Computed values

compound & space group & system & functional & result & experiment \\
\hline
CsHgScSe$_{3}$ & Cmcm & - & r²SCAN+rVV10 & volume 29.1 A^3/atom & - \\
TaWMo & P3m1 & - & optB88-vdW & volume 16.6 A^3/atom & - \\
NiFeO(AsO4) & P4122 & - & r²SCAN+U & energy of the lowest non-ferromagnetic order relative to the ferromagnetic state -50 meV per magnetic atom & - \\
CsLi(NH2)2 & P6222 & - & r²SCAN+rVV10 & formation enthalpy -0.54 eV/atom & - \\
zinc-blende boron monophosphide & - & (111) biaxial strain, ε = -1.5% & PBEsol+D3(BJ) & conduction-band effective mass 0.31 m_e & unstrained BP (zincblende, F-43m): electron mass 0.67 m_e (300 K) \\
A15 Nb$_{3}$Te & - & - & isotropic Eliashberg theory in r²SCAN & isotropic Eliashberg T$_{c}$ 3.7 K & superconducting temperature 2.5 K (A15) \\
GaTe$_{4}$(NH$_{2}$) & P1 & - & HSE06+D3 & calculated direct band gap 0.97 eV; ρ 5.57 g cm⁻³; energy relative to the most stable decomposition products 21 meV/atom & - \\
KNaBe2F6 & Cm & - & HSE06 & calculated direct band gap 8.97 eV & - \\
Ta$_{3}$WMo$_{2}$N$_{2}$ & P4mm & - & PBE & formation enthalpy -0.59 eV/atom & - \\
Ba$_{2}$Zn$_{2}$Sb$_{3}$As & P4mm & - & r²SCAN+rVV10 & formation enthalpy -0.79 eV/atom & - \\
RbCu$_{2}$VS$_{4}$ & Ama2 & - & r²SCAN with spin-orbit coupling & VB-edge spin splitting Δ$_{v}$ from r2SCAN 1 meV; Rashba parameter at the VBM (r2SCAN) 0.07 eV Å; single-axis spin fraction at the valence band edge in r²SCAN 96 %; overall uniaxial spin fraction at the valence band maximum in r²SCAN 57 %; r2SCAN spin splitting at the conduction band minimum 6 meV & - \\
Ra$_{2}$Fe$_{2}$O$_{5}$ & I4/mmm & - & r²SCAN+U & ρ 7.76 g cm⁻³; energy relative to the most stable decomposition products 65 meV/atom & - \\